Computed values

- rock-salt CaSe (Fm-3m), on the r2SCAN+rVV10 structure: CAM-B3LYP calculated band gap 5.76 eV; vs observed: band gap 3.85 eV (NaCl structure, 2 K, indirect, X-Gamma)
- beta-zirconium nitride bromide, native N interstitial, in the growth limit that most favours this defect: r²SCAN+rVV10 with HSE06 band edges (remark: further charges may be stable) formation energy with Fermi level in mid gap 4.16 eV